Task: estimate the DFT (r2SCAN) result for Rh4GdB4 (space group P4_2/nmc).
Answer: unit cell volume (18 atoms) 210.6 Å³

Q: What does SCAN give for Au (space group Im-3m)?
A: The cell volume is 34.83 Å³, the number of atoms in the cell is 2 and the volume per atom is 17.41 Å³.